{"compound": "BaHf(PO4)2", "space_group": "P-3m1", "system": "electrons", "method": "r2SCAN + spin-orbit coupling", "Seebeck coefficient at 900 K (doping 1e+18 per cm³) [μV/K]": -620, "Seebeck coefficient at 900 K (doping 1e+19 per cm³) [μV/K]": -422, "Seebeck coefficient at 900 K (doping 1e+20 per cm³) [μV/K]": -230, "Seebeck coefficient at 900 K (doping 1e+21 per cm³) [μV/K]": -73}
{"compound": "CaAg6F8", "space_group": "R-3", "system": "electrons", "method": "HSE06 + spin-orbit coupling", "Seebeck coefficient at 900 K (doping 1e+18 per cm³) [μV/K]": -560, "Seebeck coefficient at 900 K (doping 1e+19 per cm³) [μV/K]": -363, "Seebeck coefficient at 900 K (doping 1e+20 per cm³) [μV/K]": -177}